DFT results

| crystal | space group | method | result |
|---|---|---|---|
| layered LiRhO₂ | - | PBEsol | volume of the conventional unit cell (hexagonal axes) 111.8 Å³; number of atoms in the cell 12 |
| Sc2Ge2SeS4 | P3m1 | rev-vdW-DF2 | unit cell volume 190.1 Å³; number of formula units Z 1 |